* CsAs3F10 (Cm), compare: mixture: LDA against the same mixture formation energy with respect to competing phases (LDA) 48 meV/atom
* LiPdH (P4/mmm), compare: mixture: LDA against the same mixture formation energy with respect to competing phases (LDA) 2 meV/atom
* PdCuSn (P6_3/mmc), compare: mixture: LDA against the same mixture formation energy with respect to competing phases (LDA) 175 meV/atom